DFT results

trigonal La3BiTe2 in P-3m1 was studied in r2SCAN+rVV10, where its ε1 at 633 nm equals 5.9 and its imaginary permittivity ε″ at 633 nm equals 6.3.

YScPt2Ga2 in P-3m1 was studied in r²SCAN, where its ε1 at 633 nm equals -0.63 and its imaginary permittivity ε″ at 633 nm equals 9.3.

Within r²SCAN, tetragonal ordered MgIn0.8Al0.2 in P4/mmm is found to have an ε1 at 633 nm of -14 and an imaginary permittivity ε″ at 633 nm of 28.

CaTiPt2Zn in I-4m2 was studied in r²SCAN, where its ε1 at 633 nm equals 4.9 and its imaginary permittivity ε″ at 633 nm equals 16.

monoclinic Ta5Mo in C2/m was studied in r²SCAN, where its ε1 at 633 nm equals -0.93 and its imaginary permittivity ε″ at 633 nm equals 14.

Within r²SCAN, La2RhGa2 in C2/m is found to have an ε1 at 633 nm of -0.60 and an imaginary permittivity ε″ at 633 nm of 21.

HfRhPdGa in I-4m2 was studied in r²SCAN, where its ε1 at 633 nm equals 11 and its imaginary permittivity ε″ at 633 nm equals 22.

tetragonal Ba5Zn4In in P4/mmm was studied in r²SCAN, where its ε1 at 633 nm equals -5.6 and its imaginary permittivity ε″ at 633 nm equals 14.

orthorhombic Hf6CoPt2 in Amm2 was studied in r²SCAN, where its ε1 at 633 nm equals -1.6 and its imaginary permittivity ε″ at 633 nm equals 19.

Within r²SCAN, rhombohedral Mg4Rh2CuAu in R-3m is found to have an ε1 at 633 nm of -8.7 and an imaginary permittivity ε″ at 633 nm of 11.

orthorhombic VCr2Ir5 in Immm was studied in r²SCAN, where its ε1 at 633 nm equals 0.71 and its imaginary permittivity ε″ at 633 nm equals 41.

Within r²SCAN, orthorhombic PdAgZn5 in Imma is found to have an ε1 at 633 nm of -8.3 and an imaginary permittivity ε″ at 633 nm of 15.

Within r²SCAN, Ca3Rh4Ge4 in I-43m is found to have an ε1 at 633 nm of 2.5 and an imaginary permittivity ε″ at 633 nm of 13.

CaLa2Pd3 in P4/mmm was studied in r²SCAN, where its ε1 at 633 nm equals -2.4 and its imaginary permittivity ε″ at 633 nm equals 17.

orthorhombic Ag3Zn4In in Pmma was studied in r²SCAN, where its ε1 at 633 nm equals -25 and its imaginary permittivity ε″ at 633 nm equals 27.

tetragonal NdFe4Al8 in I4/mmm was studied in r²SCAN, where its ε1 at 633 nm equals 0.11 and its imaginary permittivity ε″ at 633 nm equals 19.

Within r²SCAN, tetragonal Fe4Co3 in I4/mmm is found to have an ε1 at 633 nm of -2.1 and an imaginary permittivity ε″ at 633 nm of 17.

Within r²SCAN, orthorhombic PdPt2B in Cmcm is found to have an ε1 at 633 nm of -6.7 and an imaginary permittivity ε″ at 633 nm of 21.

tetragonal Sc5Ni4Ir in P4/mmm was studied in r²SCAN, where its ε1 at 633 nm equals -2.3 and its imaginary permittivity ε″ at 633 nm equals 7.8.

LaMoRuP2 in I-4m2 was studied in r²SCAN, where its ε1 at 633 nm equals 6.8 and its imaginary permittivity ε″ at 633 nm equals 16.

Within r²SCAN, orthorhombic Ag2HgGeO4 in Fmm2 is found to have an ε1 at 633 nm of 4.6 and an imaginary permittivity ε″ at 633 nm of 1.7.

Within r²SCAN, Hf2MoGa5 in I4/mmm is found to have an ε1 at 633 nm of -2.3 and an imaginary permittivity ε″ at 633 nm of 23.

La2NiRh in Fm-3m was studied in r²SCAN, where its ε1 at 633 nm equals 0.26 and its imaginary permittivity ε″ at 633 nm equals 22.

rhombohedral La3Pd7Cu2 in R-3m was studied in r²SCAN, where its ε1 at 633 nm equals -0.92 and its imaginary permittivity ε″ at 633 nm equals 23.